Calculated properties

## KNaTeBr6 (P312)
r²SCAN+rVV10 results
EFG V_zz (K): -0.20 ×10²¹ V/m²
electric field gradient asymmetry η at the potassium nucleus: 0.00
size of the K NMR quadrupolar coupling C_Q: 0.294 MHz
highest ν_NQR(K): 0.147 MHz
EFG V_zz (Na): 0.181 ×10²¹ V/m²
electric field gradient asymmetry η at the sodium nucleus: 0.00

## NaTlZn2Br6 (C2/c)
r²SCAN+rVV10 results
EFG V_zz (Zn): 2.67 ×10²¹ V/m²
electric field gradient asymmetry η at the zinc nucleus: 0.89
size of the Zn NMR quadrupolar coupling C_Q: 7.88 MHz
highest ν_NQR(Zn): 2.12 MHz

## rhombohedral Cu1 O3 Ta1 (R-3, no. 148)
r2SCAN results
EFG V_zz (Cu): 4.33 ×10²¹ V/m²
electric field gradient asymmetry η at the copper nucleus: 0.00
size of the Cu NMR quadrupolar coupling C_Q: 23.0 MHz
highest ν_NQR(Cu): 11.5 MHz
EFG V_zz (Ta): 16.2 ×10²¹ V/m²
electric field gradient asymmetry η at the tantalum nucleus: 0.00

## hexagonal In1 Mo3 Se3 (P63/m, no. 176)
r2SCAN results
EFG V_zz (Mo): -6.53 ×10²¹ V/m²
electric field gradient asymmetry η at the molybdenum nucleus: 0.74
size of the Mo NMR quadrupolar coupling C_Q: 3.47 MHz
highest ν_NQR(Mo): 0.958 MHz
EFG V_zz (Se): -7.60 ×10²¹ V/m²
electric field gradient asymmetry η at the selenium nucleus: 0.74

## spinel CdCr2S4 (Fd-3m)
r2SCAN results
EFG V_zz (Cd): 0.00 ×10²¹ V/m²
EFG V_zz (Cr): -1.25 ×10²¹ V/m²
electric field gradient asymmetry η at the chromium nucleus: 0.00
size of the Cr NMR quadrupolar coupling C_Q: 4.52 MHz
highest ν_NQR(Cr): 2.26 MHz
EFG V_zz (S): 2.15 ×10²¹ V/m²

## monoclinic B4 Mn3 O12 Sr1 (C2, no. 5)
r²SCAN+U results
EFG V_zz (Sr): -4.34 ×10²¹ V/m²
electric field gradient asymmetry η at the strontium nucleus: 0.25
size of the Sr NMR quadrupolar coupling C_Q: 32.0 MHz
highest ν_NQR(Sr): 5.31 MHz

## Sr2Zn3Ga5 (P-4m2)
r2SCAN results
EFG V_zz (Sr): 2.29 ×10²¹ V/m²
electric field gradient asymmetry η at the strontium nucleus: 0.50
size of the Sr NMR quadrupolar coupling C_Q: 16.9 MHz
highest ν_NQR(Sr): 2.76 MHz

## tetragonal Mn1 Ni9 Ta2 (P4/mmm, no. 123)
r2SCAN results
EFG V_zz (Ta): 1.04 ×10²¹ V/m²
electric field gradient asymmetry η at the tantalum nucleus: 0.00
size of the Ta NMR quadrupolar coupling C_Q: 79.6 MHz
highest ν_NQR(Ta): 17.1 MHz
EFG V_zz (Mn): 0.32 ×10²¹ V/m²
electric field gradient asymmetry η at the manganese nucleus: 0.00

## Ca2ZnAl2 (Immm)
r2SCAN results
EFG V_zz (Ca): 0.97 ×10²¹ V/m²
electric field gradient asymmetry η at the calcium nucleus: 0.40
size of the Ca NMR quadrupolar coupling C_Q: 0.962 MHz
highest ν_NQR(Ca): 0.203 MHz
EFG V_zz (Zn): 4.05 ×10²¹ V/m²
electric field gradient asymmetry η at the zinc nucleus: 0.21

## orthorhombic manganese chromate (MnCrO4) (Cmcm, no. 63)
r²SCAN+U results
EFG V_zz (Mn): 1.87 ×10²¹ V/m²
electric field gradient asymmetry η at the manganese nucleus: 0.48
size of the Mn NMR quadrupolar coupling C_Q: 14.9 MHz
highest ν_NQR(Mn): 4.29 MHz
EFG V_zz (Cr): -0.91 ×10²¹ V/m²
electric field gradient asymmetry η at the chromium nucleus: 0.06

## Ag2GaBi (R-3m)
r2SCAN results
EFG V_zz (Ag): 3.04 ×10²¹ V/m²
electric field gradient asymmetry η at the silver nucleus: 0.00
EFG V_zz (Ga): 11.8 ×10²¹ V/m²
electric field gradient asymmetry η at the gallium nucleus: 0.00
size of the Ga NMR quadrupolar coupling C_Q: 48.6 MHz
highest ν_NQR(Ga): 24.3 MHz

## tetragonal Cu2 N4 Sr5 (P4/ncc, no. 130)
r2SCAN results
EFG V_zz (Cu): -12.8 ×10²¹ V/m²
electric field gradient asymmetry η at the copper nucleus: 0.08
size of the Cu NMR quadrupolar coupling C_Q: 68.2 MHz
highest ν_NQR(Cu): 34.1 MHz
EFG V_zz (N): -2.18 ×10²¹ V/m²
electric field gradient asymmetry η at the nitrogen nucleus: 0.43

## orthorhombic Au2 Ca2 In1 (Immm, no. 71)
r2SCAN results
EFG V_zz (Ca): 1.06 ×10²¹ V/m²
electric field gradient asymmetry η at the calcium nucleus: 0.18
size of the Ca NMR quadrupolar coupling C_Q: 1.04 MHz
highest ν_NQR(Ca): 0.223 MHz
EFG V_zz (In): -3.40 ×10²¹ V/m²
electric field gradient asymmetry η at the indium nucleus: 0.80

## GeSe (I4/m)
r²SCAN+rVV10 results
EFG V_zz (Ge): -8.53 ×10²¹ V/m²
electric field gradient asymmetry η at the germanium nucleus: 0.86
size of the Ge NMR quadrupolar coupling C_Q: 40.4 MHz
highest ν_NQR(Ge): 6.32 MHz
EFG V_zz (Se): -3.30 ×10²¹ V/m²
electric field gradient asymmetry η at the selenium nucleus: 0.69

## orthorhombic Al4 Ga1 Y1 (Immm, no. 71)
r2SCAN results
EFG V_zz (Y): 3.19 ×10²¹ V/m²
electric field gradient asymmetry η at the yttrium nucleus: 0.39
EFG V_zz (Ga): -6.38 ×10²¹ V/m²
electric field gradient asymmetry η at the gallium nucleus: 0.64
size of the Ga NMR quadrupolar coupling C_Q: 26.4 MHz
highest ν_NQR(Ga): 14.0 MHz

## MnRh4Al5 (P4/mmm)
r2SCAN results
EFG V_zz (Mn): 2.30 ×10²¹ V/m²
electric field gradient asymmetry η at the manganese nucleus: 0.00
size of the Mn NMR quadrupolar coupling C_Q: 18.4 MHz
highest ν_NQR(Mn): 5.51 MHz

## cubic Br6 Fr2 Pu1 (Fm-3m, no. 225)
r²SCAN+U results
EFG V_zz (Fr): 1.03 ×10²¹ V/m²
electric field gradient asymmetry η at the francium nucleus: 0.00
EFG V_zz (Br): 9.84 ×10²¹ V/m²
electric field gradient asymmetry η at the bromine nucleus: 0.13
size of the Br NMR quadrupolar coupling C_Q: 73.5 MHz
highest ν_NQR(Br): 36.8 MHz

## Sc3Ru3AsP2 (P-62m)
r2SCAN results
EFG V_zz (P): -3.05 ×10²¹ V/m²
electric field gradient asymmetry η at the phosphorus nucleus: 0.00

## orthorhombic O6 Os1 Rb1 U1 (Imma, no. 74)
r2SCAN results
EFG V_zz (Rb): 0.35 ×10²¹ V/m²
size of the Rb NMR quadrupolar coupling C_Q: 1.11 MHz
highest ν_NQR(Rb): 0.564 MHz

## orthorhombic Ga9 Mg3 Ni2 (Immm, no. 71)
r2SCAN results
EFG V_zz (Ni): 0.92 ×10²¹ V/m²
electric field gradient asymmetry η at the nickel nucleus: 0.10
size of the Ni NMR quadrupolar coupling C_Q: 3.61 MHz
highest ν_NQR(Ni): 1.81 MHz

## trigonal Cs1 F6 K1 Re1 (P-31c, no. 163)
r2SCAN results
EFG V_zz (F): 10.5 ×10²¹ V/m²
electric field gradient asymmetry η at the fluorine nucleus: 0.04

## C10H8Br4Cu2S8 (P21/c)
r²SCAN+rVV10 results
EFG V_zz (Cu): 5.60 ×10²¹ V/m²
electric field gradient asymmetry η at the copper nucleus: 0.25
size of the Cu NMR quadrupolar coupling C_Q: 29.8 MHz
highest ν_NQR(Cu): 15.1 MHz

## rhombohedral B6 Ca1 Pt12 (R-3m, no. 166)
r2SCAN results
EFG V_zz (Ca): -0.95 ×10²¹ V/m²
electric field gradient asymmetry η at the calcium nucleus: 0.00
size of the Ca NMR quadrupolar coupling C_Q: 0.937 MHz
highest ν_NQR(Ca): 0.201 MHz
EFG V_zz (B): 1.77 ×10²¹ V/m²
electric field gradient asymmetry η at the boron nucleus: 0.01

## rhombohedral Hg2 I1 Na1 O6 (R-3, no. 148)
r2SCAN results
EFG V_zz (Na): 0.149 ×10²¹ V/m²
electric field gradient asymmetry η at the sodium nucleus: 0.00
size of the Na NMR quadrupolar coupling C_Q: 0.374 MHz
highest ν_NQR(Na): 0.187 MHz
electric field gradient asymmetry η at the iodine nucleus: 0.00

## triclinic C16H26Cu2N4O12 (P-1, no. 2)
r²SCAN+rVV10 results
EFG V_zz (Cu): -18.7 ×10²¹ V/m²
electric field gradient asymmetry η at the copper nucleus: 0.08
size of the Cu NMR quadrupolar coupling C_Q: 99.7 MHz
highest ν_NQR(Cu): 49.9 MHz

## tetragonal Au4 Mg1 Ti1 (P4/mmm, no. 123)
r2SCAN results
EFG V_zz (Mg): 0.49 ×10²¹ V/m²
electric field gradient asymmetry η at the magnesium nucleus: 0.00
size of the Mg NMR quadrupolar coupling C_Q: 2.37 MHz
highest ν_NQR(Mg): 0.710 MHz
EFG V_zz (Ti): -2.25 ×10²¹ V/m²
electric field gradient asymmetry η at the titanium nucleus: 0.00

## orthorhombic Be1 Cs1 Te3 Y1 (Cmcm, no. 63)
r²SCAN+rVV10 results
EFG V_zz (Cs): 4.14 ×10²¹ V/m²
electric field gradient asymmetry η at the cesium nucleus: 0.97
size of the Cs NMR quadrupolar coupling C_Q: 0.344 MHz
highest ν_NQR(Cs): 0.066 MHz
EFG V_zz (Y): 2.69 ×10²¹ V/m²
electric field gradient asymmetry η at the yttrium nucleus: 0.50

## orthorhombic Al1 Zn5 Zr6 (Immm, no. 71)
r2SCAN results
EFG V_zz (Al): -0.16 ×10²¹ V/m²
electric field gradient asymmetry η at the aluminum nucleus: 0.58
size of the Al NMR quadrupolar coupling C_Q: 0.585 MHz
highest ν_NQR(Al): 0.166 MHz

## rhombohedral Al1 Cu1 P2 Se6 (R3, no. 146)
r²SCAN+rVV10 results
EFG V_zz (Cu): 4.35 ×10²¹ V/m²
electric field gradient asymmetry η at the copper nucleus: 0.00
size of the Cu NMR quadrupolar coupling C_Q: 23.1 MHz
highest ν_NQR(Cu): 11.6 MHz
EFG V_zz (Al): -0.18 ×10²¹ V/m²
electric field gradient asymmetry η at the aluminum nucleus: 0.00

## Rh3InPbS2 (R-3m)
r2SCAN results
EFG V_zz (Rh): 1.61 ×10²¹ V/m²
electric field gradient asymmetry η at the rhodium nucleus: 0.38
EFG V_zz (In): 23.0 ×10²¹ V/m²
electric field gradient asymmetry η at the indium nucleus: 0.00
size of the In NMR quadrupolar coupling C_Q: 430 MHz
highest ν_NQR(In): 71.6 MHz

## monoclinic Ba1 S3 Sn1 (C2/c, no. 15)
r²SCAN+rVV10 results
EFG V_zz (Ba): 5.59 ×10²¹ V/m²
electric field gradient asymmetry η at the barium nucleus: 0.68
size of the Ba NMR quadrupolar coupling C_Q: 31.9 MHz
highest ν_NQR(Ba): 17.2 MHz
EFG V_zz (Sn): 10.3 ×10²¹ V/m²
electric field gradient asymmetry η at the tin nucleus: 0.99

## cubic Ca1 H6 Ir1 Li1 (F-43m, no. 216)
r2SCAN results
EFG V_zz (Li): 0.00 ×10²¹ V/m²
EFG V_zz (Ca): 0.00 ×10²¹ V/m²
EFG V_zz (Ir): 0.00 ×10²¹ V/m²
EFG V_zz (H): 1.17 ×10²¹ V/m²
electric field gradient asymmetry η at the hydrogen nucleus: 0.21
size of the H NMR quadrupolar coupling C_Q: 0.081 MHz